CaBiO3 (P21/c, no. 14), holes in the valence band
functional: HSE06+SOC
Seebeck coefficient at 900 K (doping 1e+18 per cm³): 725 μV/K
Seebeck coefficient at 900 K (doping 1e+19 per cm³): 528 μV/K
Seebeck coefficient at 900 K (doping 1e+20 per cm³): 330 μV/K
Seebeck coefficient at 900 K (doping 1e+21 per cm³): 139 μV/K

RuCuZn2 (Fm-3m, no. 225)
functional: hybrid DFT (HSE06)
lowest optical phonon at the zone centre (negative if imaginary): 164.4 cm⁻¹

YMgNiZn (F-43m)
functional: DFT (r2SCAN)
net moment: 0.00 μB/atom

CaAg2F8 (C2/c)
functional: DFT (r2SCAN)
mean Bader basin volume (Ag): 14.6 Å³
mean Bader basin volume (Ca): 11.7 Å³
mean Bader basin volume (F): 15.6 Å³

CuTi2Se4 (Fd-3m, no. 227)
functional: DFT (r2SCAN)
magnetisation: 0.077 T
spin polarisation at Fermi level: 88 %

K2In2B2P4O16(OH)2 (P-1, no. 2)
functional: DFT (r2SCAN)
elastic constant (C11): 112 GPa
elastic constant (C12): 32.5 GPa
elastic constant (C13): 44.6 GPa
elastic constant (C22): 65.9 GPa
elastic constant (C23): 66.4 GPa
elastic constant (C33): 116 GPa

LaGd3O4Br4 (Amm2)
functional: r²SCAN+rVV10
electrons per atom (filled shells, La 5d): 1.2
band centre from the valence band top (filled shells, La 5d): -2.33 eV
electrons per atom (filled shells, La 4f): 0.2
band centre from the valence band top (filled shells, La 4f): -1.37 eV
electrons per atom (filled shells, Gd 5d): 1.2
band centre from the valence band top (filled shells, Gd 5d): -2.32 eV

Sm2O2Se (P-3m1, no. 164)
functional: EV93
net moment: 2.00 μB/atom

K2CuNbS4 (Fddd, no. 70)
functional: r²SCAN+rVV10
mean Bader charge (K): 0.85 e
mean Bader charge (Cu): 0.44 e
mean Bader charge (Nb): 1.84 e
mean Bader charge (S): -0.99 e

CoNi5Cu4 (P4/mmm, no. 123), -0.8% uniaxial strain along [100]
functional: DFT (r2SCAN)
remark: doubtful: the average over energy may be far from the value at the Fermi level itself, and can even change the other way
density of states within about 0.2 eV of the Fermi level: 0.884 states/eV per atom

BaPt2P3 (P21/c), neutral Pt vacancy, site 2b at 0.5 0 0, Pt-rich
functional: DFT (r2SCAN)
defect formation energy: 1.95 eV

ErPtAl (Pnma, no. 62)
functional: DFT (r2SCAN)
interband ε2 (0.5 eV): 39
interband ε2 (0.75 eV): 43
interband ε2 (1 eV): 42
interband ε2 (1.25 eV): 35
interband ε2 (1.5 eV): 24
interband ε2 (2 eV): 15

Cs2RbYF6 (Fm-3m, no. 225), (110) slab
functional: DFT (r2SCAN)
surface ionization energy: 7.51 eV

ScMg5In2 (Amm2, no. 38)
functional: DFT (r2SCAN)
interband ε2 (0.5 eV): 103
interband ε2 (0.75 eV): 67
interband ε2 (1 eV): 45
interband ε2 (1.25 eV): 42
interband ε2 (1.5 eV): 33
interband ε2 (2 eV): 22

UP2S6 (P42/m)
functional: r²SCAN+rVV10
magnetisation: 0.10 T

(C2H5N4)(NO3) (Cc)
functional: r²SCAN+rVV10
mean Bader basin volume (C): 8.6 Å³
mean Bader basin volume (H): 3.3 Å³
mean Bader basin volume (O): 15.6 Å³
mean Bader basin volume (N): 11.4 Å³

La3Pd4Al7 (C2/m)
functional: DFT (r2SCAN)
shear modulus: 36.1 GPa
Young's modulus: 96.1 GPa
Poisson ratio: 0.33
density: 6.17 g/cm³
hydrostatic bulk modulus: 94.0 GPa
universal anisotropy index: 0.44

Nb contact on AlP(110)
functional: r²SCAN with HSE06 band edges
remark: this method failed a lab check: a barrier's change between two contacts on one III–V crystal; this method failed a lab check: a barrier's change between two nitrides or other such compounds on Si or Ge
electron barrier: 0.54 eV
hole barrier: 1.72 eV

Ba3Lu2IrO9 (P-3m1, no. 164)
functional: DFT (r2SCAN)
mean Bader charge (Ba): 1.59 e
mean Bader charge (Lu): 2.16 e
mean Bader charge (Ir): 2.27 e
mean Bader charge (O): -1.26 e

Ti3MoPt (Cmcm, no. 63)
functional: DFT-PBEsol
density of states within about 0.2 eV of the Fermi level: 0.700 states/eV per atom
shear modulus (Hill average): 89.94 GPa
Young's modulus (Hill average): 232.4 GPa
Poisson's ratio (Hill average): 0.292
longitudinal speed of sound in a polycrystal: 5.675 km/s
transverse speed of sound in a polycrystal: 3.077 km/s

WNi9Ga2 (P4/mmm)
functional: DFT (r2SCAN)
shear modulus: 102 GPa
Young's modulus: 266 GPa

CaY5 (Cm, no. 8)
functional: DFT (r2SCAN)
volume: 34.5 Å³/atom

BaLaI4 (C2/c, no. 15)
functional: hybrid DFT (HSE06)
calculated band gap: 0.00 eV

ordered Mg0.25Zn0.75Se0.5Te0.5 (P3m1, no. 156)
functional: vdW-DF-cx
elastic Debye temperature: 203.8 K